According to DFT-r2SCAN, HfPdSb (Pnma) has an imaginary dielectric function ε$_2$ (interband only) at 3 eV of 16 and an imaginary dielectric function ε$_2$ (interband only) at 5 eV of 8.8. According to DFT-r2SCAN, Y$_3$ZnGa$_2$ (I4/mmm) ((001) biaxial strain, ε = +1.5%) has a strain perpendicular to the (001) plane of -1.544 %. According to HSE06+D3, carbon diselenide (P4$_2$/mnm) (at p = 2 GPa) (remark: doubtful) has a m$_h$* (harmonic average over directions) of 0.604 m₀. According to r2SCAN shifted to the HSE06 gap + spin-orbit coupling, RbLiMgPo2 (I-4m2) has a n$_o$(589 nm) of 2.74 and a refractive index n$_c$ at 589 nm of 2.73.